Computed values

* BaMgInGa$_2$ (I$\bar{4}$m2): DFT-r2SCAN DOS at E$_F$ 0.33 per eV per atom
* CaLaCo$_4$B$_4$ (P4/mmm): DFT-r2SCAN absorptive part of the interband relative permittivity at 3 eV 9.1, absorptive part of the interband relative permittivity at 5 eV 6.4
* Ba$_2$Sr$_3$CaS$_6$ (C2/m): r2SCAN+rVV10 elastic stiffness C44 40.9 GPa, elastic stiffness C55 41.5 GPa, elastic stiffness C66 32.5 GPa, elastic stiffness C15 -12.5 GPa, elastic stiffness C25 11.8 GPa, elastic stiffness C35 -0.4 GPa
* Rh$_3$Zn$_2$ (P4/mmm): DFT-r2SCAN ρλ along the worst axis 32.7 ×10⁻¹⁶ Ω m²
* Sc$_5$SnBi$_4$ (I4/m): r2SCAN+rVV10 free-carrier plasma frequency 3.07 eV, RMS Fermi velocity 6.31 ×10⁵ m/s, bulk resistivity × electron mean free path 34.4 ×10⁻¹⁶ Ω m², ħω_p,min 3.05 eV, maximum plasma energy ħω_p 3.11 eV, figure of merit ρλ along the optimal transport axis 33.7 ×10⁻¹⁶ Ω m²
* tetragonal BaTiO$_3$ (P4mm): G₀W₀@r2SCAN n-type Fermi surface complexity factor N$_v$*K* from G0W0 2.9, m$_e$* (G0W0, lightest direction) 0.49 m_0, m$_e$* (G0W0, heaviest direction) 11.48 m_0, assured electron complexity factor (G0W0) 2.5, assured DOS mass m$_d$* for electrons from G₀W₀ 1.30 m_0
* wurtz-stannite Cu$_2$CdSnS$_4$, antisite Cu on the Cd sublattice: DD-RSH-CAM transition level ε(0/-1) measured from the VBM 0.92 eV, transition level ε(0/-1) measured down from the CBM 0.65 eV
* MgTi$_2$O$_2$(PO$_4$)$_2$ (P2$_1$/c), interstitial O, under the most favorable growth conditions for the defect: r2SCAN with HSE06 band edges formation energy in the +1 charge state with the Fermi level at the valence band maximum 0.68 eV, formation energy in the 0 charge state with the Fermi level at the valence band maximum 2.64 eV, formation energy in the -1 charge state with the Fermi level at the valence band maximum 6.60 eV, formation energy in the -2 charge state with the Fermi level at the valence band maximum 9.03 eV
* Sr$_2$Pd$_2$Au$_{15}$ (R$\bar{3}$m): DFT-r2SCAN absorptive part of the interband relative permittivity at 3 eV 9.4, absorptive part of the interband relative permittivity at 5 eV 4.2
* orthorhombic BaSrZnP2 (Cmc2_1): phonons at Γ and the response to a field (r2SCAN+rVV10) static dielectric constant ε$_s$ (AMSET input) 17.3, effective polar optical phonon energy ħω_po 30 meV
* Ba$_2$TeF$_2$ (I4/mmm), T = 600 K: r2SCAN+rVV10 κ$_{lat}$ 1.9 W m-1 K-1, monoisotopic lattice thermal conductivity 1.9 W m-1 K-1, lattice thermal conductivity at a grain size of 100 nm 1.5 W m-1 K-1, lattice thermal diffusivity (D$_{lat}$) 1.2 mm²/s, C$_V$ per unit volume 1.55 MJ/(m³ K), anharmonic phonon linewidth as a percentage of phonon frequency (weighted by heat capacity) 4.1
* C12H24CdCl6N4O2 (P-1): r2SCAN+rVV10 electron effective mass m$_n$* (density of states) 15 m_0, effective density of states for electrons at T = 300 K 1.5e+21 per cm³, ΔE to next CB 0.22 eV, hole eff. mass 19 m_0, m$_h$* (DOS) 12 m_0, hole effective density of states (Nv) at 300 K 1.1e+21 per cm³